DFT results

According to r²SCAN, Ra4Ge2O (space group P21/m, #11) has a unit-cell volume of 537.7 Å³ and a number of formula units Z of 2.
According to DFT-LDA, MgCa2Se3 (space group P-3m1, #164) has a unit cell volume of 138.8 Å³ and a number of atoms in the cell of 6.
At the GGA-PBEsol level, WMoIrPt (space group Pmm2) shows a unit cell volume (Z = 1) of 59.14 Å³.
According to r²SCAN, Y8P4Se3S (space group R-3m, #166) has a unit cell volume (hexagonal axes) of 1111 Å³ and a number of formula units Z of 3.
At the r2SCAN+U level, CrScRb2F6 (space group Fm-3m, #225) shows a conventional cell volume (Z = 4) of 659.2 Å³.
At the r2SCAN+U level, Na3BaCrW2ReO12 (space group P2/c) shows a volume of the conventional unit cell (40 atoms) of 466.8 Å³.
According to MACE-MPA-0 (machine-learned potential), CuNi (space group Amm2, #38) has a unit cell volume (Z = 2) of 45.48 Å³.
According to r²SCAN, LiCa2AlGe2 (space group P3m1) has a volume of the unit cell of 128.5 Å³ and a number of atoms in the cell of 6.